{"formula": "indium monosulfide", "sg": "Fm3̄m, #225", "xc": "SCAN", "cell volume V (Z = 4) [Å³]": 177.4}
{"formula": "O3 Rb1 Sb1", "sg": "R3̄, #148", "xc": "optB86b-vdW", "cell volume V (hexagonal axes) [Å³]": 503.1, "number of atoms in the cell": 30}